First-principles data

Calculations on Sr<sub>2</sub>NbTiO<sub>6</sub> (P4/mmm) with PET-MAD-S 1.6 (machine-learned potential) yield a cell volume V (10 atoms) of 125.9 Å³ and a volume per atom of 12.59 Å³.